Calculated properties

Q: What does EAM (force field) give for orthorhombic FeCo9 in Amm2?
A: The cell volume V (Z = 2) is 223.0 Å³.

Task: estimate the r2SCAN meta-GGA result for SrScZrN3 in P21/m.
Answer: unit-cell volume 162.1 Å³, number of atoms in the cell 12 and volume per atom 13.51 Å³